Computed values

formula; space group; method; remark; result
SrLaVO₄; #63; r²SCAN; -; "volume of the conventional unit cell 376.5 Å³; number of atoms in the cell 28"
Ta₃MoSiP₃; #38; PET-OMAD-S (machine-learned potential); -; "volume of the conventional unit cell 244.6 Å³; number of atoms in the cell 16; volume per atom 15.29 Å³"
CaTiSeO6; P-31c; r²SCAN; -; "volume of the conventional unit cell (Z = 2) 215.6 Å³; volume per atom 11.98 Å³"
LiH₂I; #11; rev-vdW-DF2; doubtful; "volume of the conventional unit cell 161.8 Å³; number of formula units Z 2"
CsRbCu₂SbP; #164; PET-OMat-S (machine-learned potential); -; "volume of the conventional unit cell 355.9 Å³; number of formula units Z 2"
Mg₂CdHg₂Te₅; #5; GGA-PBEsol; -; "volume of the conventional unit cell (20 atoms) 679.0 Å³; volume per atom 33.95 Å³"
Cd₅S₃SeTe; #160; GGA-PBEsol; -; "volume of the conventional unit cell (hexagonal axes) 813.0 Å³; number of atoms in the cell 30; volume per atom 27.10 Å³"
MgAg2Zn2; P4/mbm; r²SCAN; -; "volume of the conventional unit cell 168.9 Å³; number of formula units Z 2; volume per atom 16.89 Å³"
PtTeBr2; P21/m; rVV10; -; "volume of the conventional unit cell 234.5 Å³; number of atoms in the cell 8; volume per atom 29.31 Å³"
Sc₂PdCu; #123; r2SCAN+rVV10; -; "volume of the conventional unit cell (4 atoms) 69.31 Å³; volume per atom 17.33 Å³"
HgBe₃S₂Te₂; #156; HSEsol; -; "volume of the conventional unit cell 168.7 Å³; number of atoms in the cell 8"
rock-salt hafnium mononitride; #225; r²SCAN; -; "volume of the conventional unit cell 91.83 Å³; number of formula units Z 4"
TlMnICl2; P21/m; r2SCAN+U+rVV10; -; "volume of the conventional unit cell 316.5 Å³; number of atoms in the cell 10; volume per atom 31.65 Å³"
NaLiTcBr₆; #163; r2SCAN+rVV10; -; volume of the conventional unit cell (Z = 2) 483.5 Å³
C15 HoRh₂; -; vdW-DF-cx; -; "volume of the conventional unit cell 409.0 Å³; number of atoms in the cell 24"
nickel trifluoride; #148; GGA-PBEsol; -; "volume of the conventional unit cell (hexagonal axes) 254.4 Å³; number of atoms in the cell 24"